Simulation summary

Q: What does PBEsol give for tetragonal barium calcium ruthenium oxide BaCaRu2O6 in #121?
A: The unit cell volume is 240.0 Å³ and the number of formula units Z is 2.

Task: estimate the r2SCAN+U result for cubic gadolinium nickel oxide GdNi2O4 in #227.
Answer: conventional cell volume 664.2 Å³ and number of formula units Z 8

Task: estimate the r2SCAN+rVV10 result for SrCu2S2 in P-3m1.
Answer: unit cell volume (5 atoms) 91.30 Å³

Q: What does r2SCAN give for orthorhombic intermetallic Ca2Pt2Ag in #71?
A: The volume of the unit cell is 215.7 Å³ and the number of formula units Z is 2.

Q: What does PET-OMat-S (machine-learned potential) give for orthorhombic tantalum tungsten nitride Ta2W3N5 in #38?
A: The cell volume V is 212.2 Å³ and the number of formula units Z is 2.

Task: estimate the LDA result for Hg2PBr in R3m.
Answer: conventional cell volume (hexagonal axes) 332.2 Å³, number of formula units Z 3 and volume per atom 27.69 Å³

Task: estimate the PBEsol result for monoclinic LuSbO4 in #14.
Answer: unit-cell volume (Z = 2) 152.5 Å³

Task: estimate the PBE result for hexagonal intermetallic Ir11Ni in #187.
Answer: unit cell volume (12 atoms) 171.6 Å³

Task: estimate the PBE0 result for monoclinic SrZnB2O5 in #5.
Answer: unit cell volume 216.5 Å³ and number of atoms in the cell 18

Task: estimate the rev-vdW-DF2 result for tetragonal TiSiAs in #129.
Answer: volume of the conventional unit cell (6 atoms) 94.44 Å³

Task: estimate the PBEsol result for GaAl4P2As3 in R3m.
Answer: cell volume V (hexagonal axes, 30 atoms) 655.7 Å³

Task: estimate the SG4 result for rhombohedral BaCa2Zn2CdIn in #160.
Answer: volume of the unit cell (hexagonal axes, Z = 3) 609.3 Å³

Q: What does PET-OMAD-S (machine-learned potential) give for monoclinic Sn4SiGeP8 in #6?
A: The cell volume is 346.7 Å³ and the number of formula units Z is 1.

Task: estimate the r2SCAN result for orthorhombic LiCoSbO4 in #74.
Answer: unit cell volume 318.9 Å³ and number of formula units Z 4

Task: estimate the PET-OMAD-S (machine-learned potential) result for tetragonal intermetallic Ca2ZnGa3Al4 in #115.
Answer: unit cell volume (10 atoms) 194.5 Å³ and volume per atom 19.45 Å³

Q: What does PET-OMat-S (machine-learned potential) give for monoclinic vanadium molybdenum telluride VMoTe4 in #10?
A: The cell volume V is 165.1 Å³ and the number of formula units Z is 1.

Q: What does SG4 give for trigonal calcium yttrium gold germanide CaYAu2Ge2 in #164?
A: The conventional cell volume (Z = 1) is 125.0 Å³.

Q: What does HSE06 give for cubic gallium selenide GaSe in #227?
A: The conventional cell volume is 3217 Å³ and the number of formula units Z is 32.

Task: estimate the r2SCAN-L result for cubic intermetallic NbIrCuAl in #216.
Answer: cell volume V (16 atoms) 235.9 Å³ and volume per atom 14.74 Å³

Task: estimate the MEAM (force field) result for CsCl-type CoFe.
Answer: conventional cell volume (2 atoms) 23.36 Å³

Q: What does r2SCAN give for orthorhombic intermetallic SrAg3 in #59?
A: The volume of the conventional unit cell is 194.6 Å³, the number of formula units Z is 2 and the volume per atom is 24.33 Å³.

Task: estimate the PBE result for orthorhombic intermetallic AuCuNiSn in #31.
Answer: unit cell volume (Z = 2) 124.4 Å³ and volume per atom 15.55 Å³

Q: What does rSCAN give for SrAg2In in F-43m?
A: The unit cell volume (Z = 4) is 386.6 Å³ and the volume per atom is 24.16 Å³.

Q: What does PBEsol give for tetragonal GeSi2C2Sn in #119?
A: The cell volume is 183.6 Å³, the number of atoms in the cell is 12 and the volume per atom is 15.30 Å³.